Computed values

Task: estimate the r2SCAN with HSE06's shift result for a-Ge<sub>40</sub>Sb<sub>22</sub>Te<sub>38</sub> (at.%) (remark: a learned potential made the glass).
Answer: RI at 1550 nm 5.065

Task: estimate the PBEsol+DMFT result for vacancy-ordered double perovskite Cs<sub>2</sub>RuBr<sub>6</sub>.
Answer: largest paramagnetic-state d-shell local moment at long times 1.773 μ_B and maximum equal-time d-shell moment 2.161 μ_B

Task: estimate the r2SCAN+U result for monoclinic Ca<sub>2</sub>MnTa<sub>2</sub>O<sub>8</sub> [C2/c].
Answer: Pugh's ratio B/G 2.69, longitudinal sound velocity 5.28 km s⁻¹, v<sub>t</sub> 2.63 km s⁻¹, v<sub>m</sub> 2.96 km s⁻¹, Θ<sub>D</sub> 378 K and minimum lattice thermal conductivity κ<sub>min</sub> 1.1 W/(m K)

Task: estimate the r2SCAN meta-GGA result for tetragonal YMnNiC<sub>2</sub> [I-4m2].
Answer: imaginary part of the interband dielectric function at 0.5 eV 27, imaginary part of the interband dielectric function at 0.75 eV 23, imaginary part of the interband dielectric function at 1 eV 23, imaginary part of the interband dielectric function at 1.25 eV 23, imaginary part of the interband dielectric function at 1.5 eV 20 and imaginary part of the interband dielectric function at 2 eV 17

Q: What does r2SCAN meta-GGA give for BaPbGeO4 [P212121]?
A: The elastic stiffness C44 is 33.3 GPa, the elastic stiffness C55 is 33.5 GPa and the elastic stiffness C66 is 29.7 GPa.

Task: estimate the r2SCAN+rVV10 result for Pm-3m NiAl(110) on F-43m ScNiSb(110).
Answer: minimum distance across the interface d<sub>min</sub> 2.44 Å and interface dipole potential step ΔV 1.03 eV

Q: What does r2SCAN+rVV10 shifted to the HSE06 gap give for Rb2Tl2Se3 [C2/m]?
A: The absorption threshold for vertical transitions at α = 10 μm⁻¹ is 1.20 eV and the theoretical maximum power conversion efficiency of a 0.5 μm thick solar cell from direct absorption is 17.3 %.

Q: What does r2SCAN meta-GGA give for orthorhombic Ba<sub>3</sub>In<sub>2</sub>Sn<sub>9</sub> [Immm]?
A: The DOS at E<sub>F</sub> with SOC is 0.38 per eV per atom.